First-principles data

We ran r²SCAN+rVV10 on CsSbS₂ (space group P2₁/c, monoclinic) and found that its specific heat cv at 298 K is 0.296 kJ/(kg K).